Crystal; Space group; Functional; Result
ordered Si0.5Sn0.5; P63mc; GFN1-xTB (tight binding); "cell volume V 330.4 Å³; number of atoms in the cell 12"
ThCr2Si2-type BaCo2As2; I4/mmm; PET-OMat-S (machine-learned potential); "cell volume V 199.9 Å³; number of atoms in the cell 10"
PtSnS2Se2; P-6m2; DFT-LDA; "cell volume V (Z = 1) 123.9 Å³; volume per atom 20.66 Å³"
Mn3MgLi2O8; R-3m; r2SCAN meta-GGA; "cell volume V (hexagonal axes) 409.8 Å³; number of formula units Z 3"
BaMgAgGa2; F222; PET-OMat-S (machine-learned potential); cell volume V (60 atoms) 1505 Å³
ordered K0.4Na0.6VO2; R-3m; r2SCAN meta-GGA; "cell volume V (hexagonal axes, 60 atoms) 662.4 Å³; volume per atom 11.04 Å³"
MoSnBaO6; C2/m; r2SCAN meta-GGA; "cell volume V 720.4 Å³; number of formula units Z 4"
ordered Sn0.5Ge0.5Se0.5Te0.5; P4mm; DFT-LDA; "cell volume V 104.8 Å³; number of atoms in the cell 4"